First-principles data

[r²SCAN+U+rVV10] K2MoI2Cl4 (space group #12): distance to the convex hull = 98 meV per atom, volumetric mass density = 3.39 g cm⁻³, ΔE_f with SOC = -1.393 eV atom⁻¹
[r2SCAN meta-GGA] Ag2SnF7 (silver tin fluoride) (space group #15): distance to the convex hull = 28 meV per atom, E_coh = 3.48 eV atom⁻¹, volumetric mass density = 5.76 g cm⁻³, ΔE_f with SOC = -1.967 eV atom⁻¹